Computed values

Ba3Co10O17 (R-3m) by r²SCAN → cell volume (hexagonal axes) 995.4 Å³, number of atoms in the cell 90
Nb6CN2 (P-31m) by r²SCAN → cell volume (Z = 1) 122.9 Å³